Compound, Space group, Case, Functional, Remark, Result
Al₂Ni₈Sb, C2/m, -, r2SCAN meta-GGA, -, "electrons per atom (filled shells, Ni 3d) 8.9; band centre from the Fermi level (filled shells, Ni 3d) -1.92 eV; electrons per atom (filled shells, Al 3p) 2.5; band centre from the Fermi level (filled shells, Al 3p) -4.25 eV; electrons per atom (filled shells, Sb 5s) 1.6; band centre from the Fermi level (filled shells, Sb 5s) -11.05 eV"
BaAg2VSe3S, P1, -, r²SCAN+rVV10, -, quadrupole coupling size (V) 4.23 MHz; highest NQR line (V) 0.902 MHz; field gradient Vzz (S) 5.41 ×10²¹ V/m²; field gradient's asymmetry (S) 0.09; quadrupole coupling size (S) 9.08 MHz; highest NQR line (S) 4.55 MHz
Pd₂Co₃AgSe₈, R3m, -, r2SCAN meta-GGA, -, states at the Fermi level 0.46 per eV per atom
VTi₃C₄, Cmmm, -, DFT (PBEsol), -, net moment 0.00 μB per atom
HgLaGe, C2/m, -, r2SCAN meta-GGA, -, states at Fermi level with spin-orbit coupling 0.47 per eV per atom
RhNi₃La₄, Pmm2, -, r2SCAN meta-GGA, -, elastic constant (C11) 94.9 GPa; elastic constant (C12) 52.3 GPa; elastic constant (C13) 45.2 GPa; elastic constant (C22) 79.5 GPa; elastic constant (C23) 63.0 GPa; elastic constant (C33) 64.6 GPa
CdCu₂O₃, Pmmn, -, r²SCAN+U, -, "electrons per atom (filled shells, Cu 3d) 9.2; band centre from the valence band top (filled shells, Cu 3d) -3.55 eV; electrons per atom (filled shells, Cd 4d) 9.9; band centre from the valence band top (filled shells, Cd 4d) -6.98 eV; electrons per atom (filled shells, O 2p) 5.2; band centre from the valence band top (filled shells, O 2p) -2.98 eV"
orthorhombic CuGeO₃, Pmma, +1% biaxial strain in the (001) plane, r²SCAN+D3(BJ), not the ground state, longest distance from Cu to its first shell of neighbours 1.938 Å; strain normal to the (001) plane -1.063 %